Calculated properties

BaLaGaO$_{4}$ (P2$_{1}$2$_{1}$2$_{1}$, orthorhombic), at T = 600 K / r²SCAN / phonon frequency below which 50% of the heat is carried: 44 cm^-1 / phonon frequency below which 90% of the heat is carried: 186 cm^-1
Bi$_{2}$MgSnO$_{6}$ (R3, rhombohedral), at T = 300 K / r²SCAN / phonon frequency below which 50% of the heat is carried: 41 cm^-1 / phonon frequency below which 90% of the heat is carried: 89 cm^-1
Ag$_{3}$NbSe$_{4}$ (P$\bar{4}$3m, cubic), at T = 600 K / r²SCAN+rVV10 / phonon frequency below which 50% of the heat is carried: 19 cm^-1 / phonon frequency below which 90% of the heat is carried: 49 cm^-1
YN (P6$_{3}$/mmc, hexagonal), at T = 300 K / r²SCAN / phonon frequency below which 50% of the heat is carried: 93 cm^-1 / phonon frequency below which 90% of the heat is carried: 189 cm^-1
ZnAl$_{2}$SiO$_{6}$ (C2/c, monoclinic), at T = 600 K / r²SCAN / phonon frequency below which 50% of the heat is carried: 61 cm^-1 / phonon frequency below which 90% of the heat is carried: 400 cm^-1
Mg3ZnS4 (P-43m), at 600 K / r²SCAN / phonon frequency below which 50% of the heat is carried: 64 cm^-1 / phonon frequency below which 90% of the heat is carried: 160 cm^-1
FeCrO$_{3}$ (R$\bar{3}$, rhombohedral), at T = 600 K / r²SCAN+U / phonon frequency below which 50% of the heat is carried: 95 cm^-1 / phonon frequency below which 90% of the heat is carried: 246 cm^-1
CrHfTaO$_{6}$ (P4$_{2}$nm, tetragonal), at T = 300 K / r²SCAN+U / phonon frequency below which 50% of the heat is carried: 70 cm^-1 / phonon frequency below which 90% of the heat is carried: 188 cm^-1
CuInAl4S8 (R3m), at 600 K / r²SCAN / phonon frequency below which 50% of the heat is carried: 45 cm^-1 / phonon frequency below which 90% of the heat is carried: 150 cm^-1
IrPTe (Pbca, orthorhombic), at T = 600 K / r²SCAN / phonon frequency below which 50% of the heat is carried: 80 cm^-1 / phonon frequency below which 90% of the heat is carried: 124 cm^-1
TbNbO$_{4}$ (C2/c, monoclinic), at T = 300 K / r²SCAN / phonon frequency below which 50% of the heat is carried: 68 cm^-1 / phonon frequency below which 90% of the heat is carried: 288 cm^-1
DyBi$_{2}$O$_{4}$I (P4/mmm, tetragonal), at T = 300 K / r²SCAN / phonon frequency below which 50% of the heat is carried: 62 cm^-1 / phonon frequency below which 90% of the heat is carried: 279 cm^-1
Mg$_{2}$ZnMoN$_{4}$ (I$\bar{4}$2m, tetragonal), at T = 600 K / r²SCAN / phonon frequency below which 50% of the heat is carried: 77 cm^-1 / phonon frequency below which 90% of the heat is carried: 209 cm^-1
CdThMo$_{3}$O$_{12}$ (P6$_{3}$/m, hexagonal), at T = 300 K / r²SCAN / phonon frequency below which 50% of the heat is carried: 39 cm^-1 / phonon frequency below which 90% of the heat is carried: 215 cm^-1
Li$_{6}$UO$_{6}$ (R$\bar{3}$m, rhombohedral), at T = 300 K / r²SCAN / phonon frequency below which 50% of the heat is carried: 65 cm^-1 / phonon frequency below which 90% of the heat is carried: 191 cm^-1
ZnCl$_{2}$ (I$\bar{4}$2d, tetragonal), at T = 300 K / r²SCAN+rVV10 / phonon frequency below which 50% of the heat is carried: 37 cm^-1 / phonon frequency below which 90% of the heat is carried: 95 cm^-1
Ni$_{2}$GaSe$_{2}$S (Cc, monoclinic), at T = 300 K / r²SCAN / phonon frequency below which 50% of the heat is carried: 43 cm^-1 / phonon frequency below which 90% of the heat is carried: 102 cm^-1
Tl2Mn2O7 (Fd-3m), at 600 K / r²SCAN+U / phonon frequency below which 50% of the heat is carried: 60 cm^-1 / phonon frequency below which 90% of the heat is carried: 456 cm^-1
MgNiFe4O8 (C2/m), T = 300 K / r²SCAN+U / phonon frequency below which 50% of the heat is carried: 77 cm^-1 / phonon frequency below which 90% of the heat is carried: 181 cm^-1
CaGa$_{2}$Se$_{2}$S$_{2}$ (Cccm, orthorhombic), at T = 300 K / r²SCAN / phonon frequency below which 50% of the heat is carried: 55 cm^-1 / phonon frequency below which 90% of the heat is carried: 247 cm^-1
Zn$_{2}$GaCr$_{3}$Se$_{8}$ (R$\bar{3}$m, rhombohedral), at T = 300 K / r²SCAN / phonon frequency below which 50% of the heat is carried: 41 cm^-1 / phonon frequency below which 90% of the heat is carried: 114 cm^-1
Ru2ZrGe (Fm-3m), at 300 K / r²SCAN / phonon frequency below which 50% of the heat is carried: 124 cm^-1 / phonon frequency below which 90% of the heat is carried: 198 cm^-1
CaAl$_{2}$As$_{2}$O$_{7}$ (R32, rhombohedral), at T = 600 K / r²SCAN / phonon frequency below which 50% of the heat is carried: 71 cm^-1 / phonon frequency below which 90% of the heat is carried: 183 cm^-1
Ca$_{3}$Hf$_{2}$ZrN$_{6}$ (C2/m, monoclinic), at T = 300 K / r²SCAN / phonon frequency below which 50% of the heat is carried: 80 cm^-1 / phonon frequency below which 90% of the heat is carried: 292 cm^-1
BaLu$_{2}$O$_{4}$ (Pnma, orthorhombic), at T = 300 K / r²SCAN / phonon frequency below which 50% of the heat is carried: 60 cm^-1 / phonon frequency below which 90% of the heat is carried: 136 cm^-1
delafossite AgInO$_{2}$, at T = 300 K / r²SCAN / phonon frequency below which 50% of the heat is carried: 80 cm^-1 / phonon frequency below which 90% of the heat is carried: 177 cm^-1
ordered In$_{0.5}$Al$_{0.5}$N (I$\bar{4}$2d, tetragonal), at T = 300 K / r²SCAN / phonon frequency below which 50% of the heat is carried: 70 cm^-1 / phonon frequency below which 90% of the heat is carried: 133 cm^-1
InSiTe3 (P-31m), at 300 K / r²SCAN+rVV10 / phonon frequency below which 50% of the heat is carried: 27 cm^-1 / phonon frequency below which 90% of the heat is carried: 61 cm^-1
CeRu4P12 (Im-3), T = 600 K / r²SCAN / phonon frequency below which 50% of the heat is carried: 111 cm^-1 / phonon frequency below which 90% of the heat is carried: 215 cm^-1
CaGaIrO$_{6}$ (P$\bar{3}$1c, trigonal), at T = 600 K / r²SCAN / phonon frequency below which 50% of the heat is carried: 57 cm^-1 / phonon frequency below which 90% of the heat is carried: 154 cm^-1
CsGdCdTe$_{3}$ (Cmcm, orthorhombic), at T = 300 K / r²SCAN+rVV10 / phonon frequency below which 50% of the heat is carried: 30 cm^-1 / phonon frequency below which 90% of the heat is carried: 76 cm^-1
BaCa$_{2}$As$_{2}$ (P$\bar{3}$m1, trigonal), at T = 300 K / r²SCAN+rVV10 / phonon frequency below which 50% of the heat is carried: 49 cm^-1 / phonon frequency below which 90% of the heat is carried: 112 cm^-1